First-principles data

* La4ScSbSe2 (space group P2/m, no. 10), on the lattice of La4BiSbSe2: SevenNet-l3i5 (machine-learned potential) shear modulus (Hill average) 15.28 GPa, Young's modulus (Hill average) 40.71 GPa, Poisson's ratio (Hill average) 0.333, longitudinal speed of sound in a polycrystal 3.273 km/s, transverse speed of sound in a polycrystal 1.640 km/s, elastic Debye temperature 172.2 K
* Fr3OI (space group P63/mmc, no. 194): DFT (PBEsol) shear modulus (Hill average) 5.67 GPa, Young's modulus (Hill average) 14.51 GPa, elastic constant C11 20.92 GPa, elastic constant C12 6.96 GPa, elastic constant C13 3.69 GPa, elastic constant C33 29.15 GPa
* Sc4Ag2MgAl (space group R-3m, no. 166): PET-OMat-S (machine-learned potential) shear modulus (Hill average) 25.64 GPa, Young's modulus (Hill average) 68.36 GPa, elastic constant C11 122.4 GPa, elastic constant C12 48.99 GPa, elastic constant C13 34.51 GPa, elastic constant C33 133.2 GPa
* AgLiAl2Se4 (space group I-4, no. 82): DFT (PBEsol) shear modulus (Hill average) 17.87 GPa, Young's modulus (Hill average) 47.78 GPa, elastic constant C11 65.71 GPa, elastic constant C12 38.81 GPa, elastic constant C13 42.19 GPa, elastic constant C33 60.98 GPa
* ZnHgSeTe (space group P3m1): DFT (PBEsol) shear modulus (Hill average) 17.31 GPa, Young's modulus (Hill average) 46.49 GPa, elastic constant C11 70.07 GPa, elastic constant C12 39.16 GPa, elastic constant C13 33.03 GPa, elastic constant C33 93.91 GPa
* Ta2Ir5RuGe4 (space group I4/mmm, no. 139): MACE-MPA-0 (machine-learned potential) shear modulus (Hill average) 70.75 GPa, Young's modulus (Hill average) 195.3 GPa, elastic constant C11 343.7 GPa, elastic constant C12 214.3 GPa, elastic constant C13 228.7 GPa, elastic constant C33 437.6 GPa
* Hf4Se7S (space group Pm, no. 6): PET-OMat-S+D3(BJ) (machine-learned potential) shear modulus (Hill average) 19.04 GPa, Young's modulus (Hill average) 47.64 GPa, highest zone-centre vibration of the computed cell 290.8 cm⁻¹, energy of mixing from HfS2 and HfSe2 in the R-3m structure 1.742 meV/atom, Poisson's ratio (Hill average) 0.251
* CsKTeSe (space group P3m1, no. 156): SevenNet-0 (machine-learned potential) shear modulus (Hill average) 5.52 GPa, Young's modulus (Hill average) 14.05 GPa, elastic constant C11 17.66 GPa, elastic constant C12 7.27 GPa, elastic constant C13 6.88 GPa, elastic constant C33 15.78 GPa
* Li7VO6 (space group R3, no. 146): PET-OMat-S+D3(BJ) (machine-learned potential) shear modulus (Hill average) 60.39 GPa, Young's modulus (Hill average) 152.3 GPa, elastic constant C11 178.8 GPa, elastic constant C12 74.34 GPa, elastic constant C13 67.47 GPa, elastic constant C33 178.7 GPa
* Te4AsP3I4 (space group P3m1): PET-OMat-S+D3(BJ) (machine-learned potential) shear modulus (Hill average) 14.29 GPa, Young's modulus (Hill average) 36.41 GPa, elastic constant C11 62.07 GPa, elastic constant C12 19.28 GPa, elastic constant C13 12.76 GPa, elastic constant C33 37.35 GPa
* HfNbCSi (space group R3m, no. 160): MACE-MPA-0 (machine-learned potential) shear modulus (Hill average) 65.84 GPa, Young's modulus (Hill average) 173.7 GPa, elastic constant C11 269.5 GPa, elastic constant C12 110.0 GPa, elastic constant C13 119.2 GPa, elastic constant C33 209.9 GPa
* Si3P4 (space group P-43m), on the lattice of Si3As4: PET-OMat-S (machine-learned potential) shear modulus (Hill average) 37.39 GPa, Young's modulus (Hill average) 82.73 GPa, elastic constant C11 73.09 GPa, elastic constant C12 15.99 GPa, elastic constant C44 44.79 GPa, Poisson's ratio (Hill average) 0.106
* TaIrCuAl (space group F-43m): DFT (PBEsol) shear modulus (Hill average) 32.92 GPa, Young's modulus (Hill average) 94.16 GPa, elastic constant C11 229.4 GPa, elastic constant C12 222.7 GPa, elastic constant C44 94.13 GPa, Poisson's ratio (Hill average) 0.430
* La2NiGa (space group R3m, no. 160): MACE-MPA-0 (machine-learned potential) (remark: doubtful: it relaxed to a cell whose proportions differ from the given one's by over 8%) shear modulus (Hill average) 20.27 GPa, Young's modulus (Hill average) 52.94 GPa, elastic constant C11 89.54 GPa, elastic constant C12 39.74 GPa, elastic constant C13 30.53 GPa, elastic constant C33 50.33 GPa
* Nb2Ir2GaBi (space group I-42d, no. 122), on the lattice of Nb2Co2GaBi: MACE-MPA-0 (machine-learned potential) shear modulus (Hill average) 50.85 GPa, Young's modulus (Hill average) 145.4 GPa, elastic constant C11 413.9 GPa, elastic constant C12 308.7 GPa, elastic constant C13 313.9 GPa, elastic constant C33 425.3 GPa
* CoPd2Ni9 (space group P4/mmm, no. 123): EAM (force field) shear modulus (Hill average) 67.40 GPa, Young's modulus (Hill average) 178.2 GPa, elastic constant C11 220.0 GPa, elastic constant C12 142.4 GPa, elastic constant C13 140.8 GPa, elastic constant C33 210.5 GPa